Simulation summary

Formula, Symmetry, Method, Mean polar LO phonon energy [meV]
ordered W₀.₇₅Mo₀.₂₅S₂, No. 187, r2SCAN+rVV10 and r2SCAN, 47
Ge2SeS3, Cm, r2SCAN+rVV10 and r2SCAN, 42
ClInTe, No. 14, r2SCAN+rVV10 and r2SCAN, 17
Nd2O2Se, P-3m1, DFT (r2SCAN), 49
P₁₄Sr₃, No. 14, DFT (r2SCAN), 15
Hf₃N₄, No. 227, DFT (r2SCAN), 72
Te₃Th, No. 11, r2SCAN+rVV10 and r2SCAN, 15
DyAlO3, Pnma, DFT (r2SCAN), 78
MgSb₂Se₄, No. 12, r2SCAN+rVV10 and r2SCAN, 24
BaSrCu2Se2F2, P4mm, DFT (r2SCAN), 28
CuLaSrTe₃, No. 63, r2SCAN+rVV10 and r2SCAN, 18
BiCaCuSe₃, No. 11, r2SCAN+rVV10 and r2SCAN, 23
AgGeInS₄, No. 82, DFT (r2SCAN), 32
Ca₂S₅ZnZr, No. 36, DFT (r2SCAN), 34
NbS₄Tl₃, No. 217, r2SCAN+rVV10 and r2SCAN, 18
Sr4Se3S, R-3m, r2SCAN+rVV10 and r2SCAN, 28
ordered Mg₀.₂Cd₀.₈O, No. 82, DFT (r2SCAN), 58
O₆WY₂, No. 19, DFT (r2SCAN), 60
orthorhombic O₅TiY₂, No. 62, DFT (r2SCAN), 76